Computed values

At the r2SCAN level, BaSm2ZnO5 (No. 62) (temperature: 300 K) shows a frequency below which heat is carried (50%) of 49 cm-1 and a frequency below which heat is carried (90%) of 183 cm-1. At the r2SCAN level, MnOs6Al5 (Cmmm) shows a net magnetic moment of 0.18 μB/atom. According to r²SCAN+rVV10, glassy O62.5Al25Hf12.5 (remark: a learned potential made the glass) has a density of 5.79 g/cm³. As measured, K2Sn2O3 (rhombohedral, R-3m) has a density of 3.98 g/cm³. At the r²SCAN+rVV10 level, K2Sn2O3 (No. 155) shows a density of 4.16 g/cm³, an energy above competing phases of 8 meV/atom and a cohesive energy of 4.10 eV/atom. At the r2SCAN level, the YNiP2 (116) surface (No. 119) (spin-unpolarized) shows a work function of 3.96 eV. According to r²SCAN+U, CuTa2(P2O7)3 (P21/c) has a field gradient Vzz (Cu) of -26.4 ×10²¹ V/m², a field gradient's asymmetry (Cu) of 0.26, a quadrupole coupling size (Cu) of 140 MHz, a highest NQR line (Cu) of 70.9 MHz, a field gradient Vzz (Ta) of -4.13 ×10²¹ V/m² and a field gradient's asymmetry (Ta) of 0.38. At the r²SCAN+U level, CaLaNiFeO6 (No. 7) shows a quadrupole coupling size (La) of 43.8 MHz, a highest NQR line (La) of 9.05 MHz, a field gradient Vzz (Ni) of -0.23 ×10²¹ V/m², a field gradient's asymmetry (Ni) of 0.72, a quadrupole coupling size (Ni) of 0.918 MHz and a highest NQR line (Ni) of 0.497 MHz. According to r2SCAN, Fe3Pd (No. 129) has a formation energy of -0.04 eV/atom. At the r²SCAN with HSE06 band edges level, Tm on Ca's site in CaZrSi2O7 (C2) (in the growth that favours it most) (remark: further charges may be stable) shows a formation energy with Fermi level in mid gap of -0.77 eV. According to r2SCAN, copper(I) hexafluoroarsenate (No. 163) has a net magnetic moment of 0.00 μB/atom. At the r2SCAN level, Zr2Ni9In (No. 123) shows a mean Bader basin volume (Zr) of 12.0 Å³, a mean Bader basin volume (Ni) of 12.7 Å³ and a mean Bader basin volume (In) of 14.1 Å³. According to r²SCAN+U, barium iron niobate (No. 194) has a volume of 13.8 Å³/atom.